DFT results

## amorphous Al80Mg20 oxynitride with 9% N
r²SCAN+rVV10 results
remark: a learned potential made the glass
Born effective charge averaged over Al atoms: 2.65 e
Born effective charge averaged over Mg atoms: 2.01 e
Born effective charge averaged over N atoms: -2.11 e
Born effective charge averaged over O atoms: -1.86 e

## amorphous Al63Hf15Zr15Y7 oxynitride with 40% N
r²SCAN+rVV10 results
remark: a learned potential made the glass
Born effective charge averaged over Al atoms: 2.74 e
Born effective charge averaged over Hf atoms: 4.46 e
Born effective charge averaged over N atoms: -2.68 e
Born effective charge averaged over O atoms: -2.26 e
Born effective charge averaged over Y atoms: 3.80 e
Born effective charge averaged over Zr atoms: 4.56 e

## amorphous La50Ta50 oxide
r²SCAN+rVV10 results
remark: a learned potential made the glass
Born effective charge averaged over La atoms: 4.34 e
Born effective charge averaged over O atoms: -2.48 e
Born effective charge averaged over Ta atoms: 5.56 e

## Sb2Se3 glass
r²SCAN+rVV10 results
remark: a learned potential made the glass
Born effective charge averaged over Sb atoms: 3.18 e
Born effective charge averaged over Se atoms: -2.12 e

## Al-Na-O glass (cation ratio Al:Na = 71:29)
r²SCAN+rVV10 results
remark: a learned potential made the glass
Born effective charge averaged over Al atoms: 2.53 e
Born effective charge averaged over Na atoms: 1.07 e
Born effective charge averaged over O atoms: -1.74 e

## Al-B-Zr-O glass (cation ratio Al:B:Zr = 70:25:5)
r²SCAN+rVV10 results
remark: a learned potential made the glass
Born effective charge averaged over Al atoms: 2.83 e
Born effective charge averaged over B atoms: 2.24 e
Born effective charge averaged over O atoms: -1.81 e
Born effective charge averaged over Zr atoms: 4.52 e

## amorphous Si81Al13B6 oxide
r²SCAN+rVV10 results
remark: a learned potential made the glass
Born effective charge averaged over Al atoms: 2.60 e
Born effective charge averaged over B atoms: 2.15 e
Born effective charge averaged over O atoms: -1.60 e
Born effective charge averaged over Si atoms: 3.21 e

## amorphous Zr77Al23 oxide
r²SCAN+rVV10 results
remark: a learned potential made the glass
Born effective charge averaged over Al atoms: 3.02 e
Born effective charge averaged over O atoms: -2.45 e
Born effective charge averaged over Zr atoms: 5.10 e

## (Zr0.41Si0.33Hf0.26)O2 glass
r²SCAN+rVV10 results
remark: a learned potential made the glass
Born effective charge averaged over Hf atoms: 4.84 e
Born effective charge averaged over O atoms: -2.21 e
Born effective charge averaged over Si atoms: 3.53 e
Born effective charge averaged over Zr atoms: 4.88 e

## Al-Si-O glass (cation ratio Al:Si = 55:45)
r²SCAN+rVV10 results
remark: a learned potential made the glass
Born effective charge averaged over Al atoms: 2.72 e
Born effective charge averaged over O atoms: -1.70 e
Born effective charge averaged over Si atoms: 3.18 e

## Zr-Ti-Bi-O glass (cation ratio Zr:Ti:Bi = 50:33:17)
r²SCAN+rVV10 results
remark: a learned potential made the glass
Born effective charge averaged over Bi atoms: 4.45 e
Born effective charge averaged over O atoms: -2.64 e
Born effective charge averaged over Ti atoms: 4.94 e
Born effective charge averaged over Zr atoms: 5.32 e

## In-Sn-Al-O glass (cation ratio In:Sn:Al = 43:32:25)
r²SCAN+rVV10 results
remark: a learned potential made the glass
Born effective charge averaged over Al atoms: 2.87 e
Born effective charge averaged over In atoms: 3.32 e
Born effective charge averaged over O atoms: -2.06 e
Born effective charge averaged over Sn atoms: 3.97 e

## Ca-doped SiO2 glass (8 cation % Ca)
r²SCAN+rVV10 results
remark: a learned potential made the glass
Born effective charge averaged over Ca atoms: 2.31 e
Born effective charge averaged over O atoms: -1.65 e
Born effective charge averaged over Si atoms: 3.24 e

## amorphous Zr68Al32 oxide
r²SCAN+rVV10 results
remark: a learned potential made the glass
Born effective charge averaged over Al atoms: 3.02 e
Born effective charge averaged over O atoms: -2.37 e
Born effective charge averaged over Zr atoms: 5.01 e

## amorphous Ti85Ba10Zr5 oxide
r²SCAN+rVV10 results
remark: a learned potential made the glass
Born effective charge averaged over Ba atoms: 2.98 e
Born effective charge averaged over O atoms: -2.62 e
Born effective charge averaged over Ti atoms: 5.17 e
Born effective charge averaged over Zr atoms: 5.59 e

## germanium-sulfur glass (29 at.% Ge and 71 at.% S)
r²SCAN+rVV10 results
remark: a learned potential made the glass
Born effective charge averaged over Ge atoms: 2.44 e
Born effective charge averaged over S atoms: -1.00 e